Simulation summary

Pd2AuCu2(001) surface (C2/m), film thickness 8.6 Å by TASK => workfunction 4.05 eV
Rb2TmInI6 (R-3) by r2SCAN+rVV10 shifted to the HSE06 gap (remark: 4f levels left out) => absorption threshold for vertical transitions at α = 1 μm⁻¹ 3.27 eV, calculated E_onset − Eg 0.01 eV, absorption threshold for vertical transitions at α = 10 μm⁻¹ 3.51 eV, coefficient of direct absorption for 589 nm light 0.00 per μm, ideal solar cell efficiency for a 0.5 μm thick absorber with direct absorption only 2.4 %
Ru4CuAl5, (110) film, about 9 Å thick ({310} on the underlying cubic axes), with Ir for the outermost Ru by HSE12s => calculated electronic band gap 0.00 eV
Fe6ZrGe4(0001) surface (R-3m), film thickness 19.7 Å by SOGGA (remark: not the ground state) => D(E) averaged from about 0.2 eV below to about 0.2 eV above EF 1.009 states/eV per atom, DOS spin polarization near EF -12.90 %, largest local magnetic moment (spin contribution) 2.434 Bohr magnetons
MgAg2GeS4 (P-42m) by DFT-r2SCAN => directional harmonic mean hole mass ⟨1/mh*⟩⁻¹ 1.438 m0
cubic RbI(100)/orthorhombic ScAlN2(010) [wurtzite (10-10)] heterostructure by r2SCAN+rVV10 with HSE06 band edges => barrier height for holes going from RbI to ScAlN2 -1.72 eV, barrier height for electrons going from ScAlN2 to RbI -1.32 eV
zinc titanium nitride (ZnTiN2) (P3m1) by DFT-r2SCAN (remark: without LO-TO splitting) => ω_max(Γ) 712 cm⁻¹
BaMg3Zn2 (P6/mmm) by DFT-r2SCAN => plasma frequency 3.31 eV, √⟨v_F²⟩ 4.79 ×10⁵ m/s, ρ0λ product 23.8 ×10⁻¹⁶ Ω m², ωp,min 2.72 eV, maximum plasma frequency 4.24 eV, ρλ product along the best axis 15.2 ×10⁻¹⁶ Ω m²
Ba2CaSe3 (P-3m1) by r2SCAN+rVV10 shifted to the HSE06 gap => long-wavelength refractive index 2.22, electronic dielectric constant 4.93, index of refraction n for 589 nm light 2.35, Δn(λ → ∞) 0.011, 589 nm birefringence 0.017, Abbe number Vd 12
PtSc6Se3S2 (C2/m) by DFT-r2SCAN => density of electronic states at εF 0.52 per eV per atom
ZnRu2O6 (P321) by DFT-r2SCAN => rms vibrational amplitude of zinc in the c direction at 298 K 0.084 Å, u_rms of Zn perpendicular to c at 298 K 0.064 Å, rms vibrational amplitude of ruthenium in the c direction at 298 K 0.050 Å, u_rms of Ru perpendicular to c at 298 K 0.050 Å, rms vibrational amplitude of oxygen in the c direction at 298 K 0.070 Å, u_rms of O perpendicular to c at 298 K 0.068 Å
Y5ScN6 (C2/m), O replacing N, 8j site at (0.24, 0.34, 0.75) by r2SCAN with HSE06 band edges (remark: further charges may be stable; Its formation energy is below zero at every Fermi level, so either the crystal takes up this defect in bulk, or a competing phase that would limit it isn't listed) => (+/0) charge transition level above the VBM 1.07 eV, (+/0) charge transition level below the CBM 0.00 eV
CoBi3(011) surface (P21/c), Bi termination above Bi and Bi by r2SCAN+rVV10 => site-projected magnetic moment of the outermost Co atoms 0.63 Bohr magnetons
zirconium diantimonide (ZrSb2) (I4/mcm) by DFT-r2SCAN => average energy of a set of vacancies 2.14 eV
Fe2WCSn (P4/mmm), on the lattice of Fe2CrCSn by PBEsol+DMFT => long-time d-shell moment in the paramagnet (maximum over sites) 1.317 Bohr magnetons, largest instantaneous d-electron local moment 2.042 Bohr magnetons, mass enhancement factor 3.600
InSbTe3 (R3m) by r2SCAN with spin–orbit coupling (remark: The undoped crystal's own electrons and holes change the coefficient by 10 μV/K or more up to 10¹⁹ per cm³ at 300 K, up to 10²⁰ at 600 K and up to 10²⁰ at 900 K, and the second set's often at heavier doping and lower temperature too. Those values, of which some even have their sign reversed, hang on the overlap, and on giving electrons and holes the same relaxation time. r2SCAN can close a real gap. HSE06 gives these bands a gap of 0.12 eV) => 300 K intrinsic carrier concentration 1.2e+19 cm^-3, 600 K intrinsic carrier concentration 3.5e+19 cm^-3, 900 K intrinsic carrier concentration 7.8e+19 cm^-3
CaAs (P-62m), P on As's site, site 2e at 0 0 0.29, in the growth that favours it most by r2SCAN+rVV10 with HSE06 band edges => charge-state 0 formation energy (EF at the VB maximum) 0.11 eV, charge-state -1 formation energy (EF at the VB maximum) 0.57 eV, charge-state -2 formation energy (EF at the VB maximum) 1.00 eV, charge-state -3 formation energy (EF at the VB maximum) 1.52 eV, charge-state -4 formation energy (EF at the VB maximum) 2.10 eV
Mn3Ga2O8 (C2/m), temperature: 600 K by r2SCAN+U => lattice thermal conductivity (kL) 5.5 W/mK, lattice thermal conductivity without isotope scattering 5.5 W/mK, phonon thermal conductivity for a grain size of 100 nm 4.2 W/mK, lattice heat diffusivity 1.6 mm²/s, constant-volume heat capacity 3.49 MJ/(m³ K), heat-capacity-weighted anharmonic phonon linewidth as a percentage of frequency 3.6
Ti5O (C2/c) by AM05 => D(E) averaged from about 0.4 eV below to about 0.4 eV above EF 0.899 states/eV per atom
Sr3Al2P4 (C2/c), temperature: 300 K by DFT-r2SCAN => third-order force as a percentage of the second-order force for classical thermal displacements 18, four-phonon share of heat-carrying phonon scattering in per cent 8, coherences' conductivity κC as a percentage of total lattice thermal conductivity 7
SrCuRuGe2 (I-4m2) by DFT-HSE06 => lowest ω_opt(Γ) (< 0 if imaginary) 120.8 cm⁻¹
gold(III) phosphate (AuPO4) (I-4) by DFT-HSE06 => calculated direct band gap 3.685 eV
EuNi6S8 (R-3) by DFT-r2SCAN => mean Bader charge on europium atoms 1.63 e, mean Bader charge on nickel atoms 0.63 e, mean Bader charge on sulfur atoms -0.68 e
amorphous Si39C48N13 (density 2.506 g/cm³) by r2SCAN+rVV10 (remark: a learned potential made the glass) => specific heat capacity in the harmonic approximation at 500 K 1.05 J g⁻¹ K⁻¹, specific heat capacity in the harmonic approximation at 600 K 1.12 J g⁻¹ K⁻¹